Calculated properties

| compound | symmetry | system | theory | result | lab value |
|---|---|---|---|---|---|
| monoclinic Na2PaPuTe4 | No. 10 | - | r2SCAN+rVV10 | energy above hull 6 meV/atom; cohesive energy 4.09 eV/atom; states at Fermi level 0.66 per eV per atom; unenhanced Sommerfeld coefficient 12.48 mJ/(mol K²); density 6.63 g/cm³; formation energy with spin-orbit coupling -1.206 eV/atom | - |
| monoclinic lithium peroxide (Li2O2) | No. 12 | - | r2SCAN | isochoric heat capacity (50 K) 4.0 J/(mol K); isochoric heat capacity (100 K) 20.0 J/(mol K); isochoric heat capacity (200 K) 53.2 J/(mol K); isochoric heat capacity (298 K) 71.6 J/(mol K); isochoric heat capacity (600 K) 90.8 J/(mol K); isochoric heat capacity (1000 K) 96.4 J/(mol K) | Li2O2 (P63/mmc): heat capacity = 70.6 J/(mol K) (298 K) |
| WCrMnGa | F-43m | - | r2SCAN | energy above hull 207 meV/atom; cohesive energy 4.29 eV/atom; states at Fermi level 0.77 per eV per atom; unenhanced Sommerfeld coefficient 7.24 mJ/(mol K²); density 11.46 g/cm³; formation energy with spin-orbit coupling 0.098 eV/atom | - |
| Sc3IrC4 | Immm | - | r2SCAN | energy above hull 0.0 meV/atom; cohesive energy 6.83 eV/atom; states at Fermi level 0.28 per eV per atom; unenhanced Sommerfeld coefficient 5.36 mJ/(mol K²); density 6.69 g/cm³; formation energy with spin-orbit coupling -0.622 eV/atom | - |
| cubic ZrFe4Au | No. 216 | -0.5% (001) biaxial strain | PBEsol+DMFT | electronic heat capacity coefficient γ 191.40 mJ/(mol K²) | - |
| monoclinic Pt3AuZn6 | No. 11 | - | r2SCAN | energy above hull 48 meV/atom; cohesive energy 3.37 eV/atom; states at Fermi level 0.27 per eV per atom; unenhanced Sommerfeld coefficient 6.4 mJ/(mol K²); density 13.47 g/cm³; formation energy with spin-orbit coupling -0.417 eV/atom | - |
| hexagonal HfTa2B6 | No. 191 | - | r2SCAN | energy above hull 38 meV/atom; cohesive energy 7.42 eV/atom; states at Fermi level 0.24 per eV per atom; unenhanced Sommerfeld coefficient 5.04 mJ/(mol K²); density 11.96 g/cm³; formation energy with spin-orbit coupling -0.811 eV/atom | - |
| orthorhombic MgRuP | No. 62 | - | r2SCAN, quasi-harmonic to first order, at constant pressure, with the electrons' part, if any | heat capacity at constant pressure at 300 K by r2SCAN 68.4 J/(mol K) | - |